Computed values

Within PET-OMAD-S (machine-learned potential), Zr₃C₂ (R3m) is found to have a unit-cell volume (hexagonal axes, 15 atoms) of 231.6 Å³ and a volume per atom of 15.44 Å³.
Within rVV10, AsCl₂Br (P1) is found to have a unit-cell volume (4 atoms) of 120.7 Å³.
Hg₄S₃Te (Amm2) was studied in DFT-LDA, where its unit-cell volume equals 431.1 Å³ and its number of formula units Z equals 2.
Within r2SCAN+rVV10, KNbCl₆ (C2/c) is found to have a unit-cell volume of 827.2 Å³ and a number of atoms in the cell of 32.
KMnF6 (R-3m) was studied in r2SCAN meta-GGA, where its unit-cell volume (hexagonal axes, 24 atoms) equals 324.0 Å³.
KAuO₂ (Pmmm) was studied in r2SCAN meta-GGA, where its unit-cell volume (4 atoms) equals 63.48 Å³.
Within r2SCAN meta-GGA, Rh₃NiGa₂ (P-3m1) is found to have a unit-cell volume of 78.91 Å³, a number of formula units Z of 1 and a volume per atom of 13.15 Å³.
Zr₄SiC₂ (Cmcm) was studied in r2SCAN meta-GGA, where its unit-cell volume (28 atoms) equals 453.3 Å³.
Within r2SCAN meta-GGA, K2SnF6 (P-3m1) is found to have a unit-cell volume of 137.2 Å³ and a number of atoms in the cell of 9.
halite (NaCl) was studied in r2SCAN meta-GGA, where its unit-cell volume (Z = 4) equals 177.1 Å³ and its volume per atom equals 22.13 Å³.
CsZr3F13 (R-3m) was studied in r2SCAN+rVV10, where its unit-cell volume (hexagonal axes, Z = 6) equals 1575 Å³ and its volume per atom equals 15.44 Å³.
CaAg₂SiSe₄ (I-42m) was studied in HSE06 hybrid DFT, where its unit-cell volume (Z = 2) equals 391.3 Å³.
Within GGA-PBE, C54 TiSi2 (Fddd) is found to have a unit-cell volume of 340.0 Å³ and a number of atoms in the cell of 24.
Within r2SCAN meta-GGA, K₂Sn₃O₇ (Pnma) is found to have a unit-cell volume (Z = 4) of 675.4 Å³ and a volume per atom of 14.07 Å³.
ε-Ag3Sn (Pmmn) was studied in GGA-PBEsol, where its unit-cell volume (8 atoms) equals 145.2 Å³.
Ga₆Sb₅N (P31m) was studied in PET-OMAD-S (machine-learned potential), where its unit-cell volume equals 294.7 Å³, its number of atoms in the cell equals 12 and its volume per atom equals 24.56 Å³.
Within PET-MAD-S 1.6 (machine-learned potential), Ir2BiSbSe2 (P21) is found to have a unit-cell volume of 250.2 Å³ and a number of formula units Z of 2.
Within r2SCAN meta-GGA, SrPbSe₂ (R-3m) is found to have a unit-cell volume (hexagonal axes, Z = 3) of 364.7 Å³ and a volume per atom of 30.39 Å³.
NaNb₆O₅(BO₃)₂ (P-3m1) was studied in r2SCAN meta-GGA, where its unit-cell volume equals 244.4 Å³, its number of atoms in the cell equals 20 and its volume per atom equals 12.22 Å³.
Within vdW-DF-cx, Pt (Fm-3m) is found to have a unit-cell volume of 60.50 Å³ and a number of atoms in the cell of 4.
LuRu (Pm-3m) was studied in DFT-LDA, where its unit-cell volume equals 34.40 Å³ and its number of formula units Z equals 1.
MoP (P-6m2) was studied in SCAN, where its unit-cell volume equals 28.62 Å³ and its number of atoms in the cell equals 2.
Within r2SCAN meta-GGA, LuSc₃C₃ (Cc) is found to have a unit-cell volume of 390.4 Å³ and a number of formula units Z of 4.
Within r2SCAN meta-GGA, antiperovskite Y₃TlC is found to have a unit-cell volume of 118.4 Å³ and a number of atoms in the cell of 5.